{"formula": "CuBaSbSe3", "sg": "P21/m, monoclinic", "xc": "HSE06", "volume per atom [Å³ per atom]": 27}
{"formula": "PdBe5", "sg": "F-43m, cubic", "xc": "PBEsol", "volume per atom [Å³ per atom]": 9}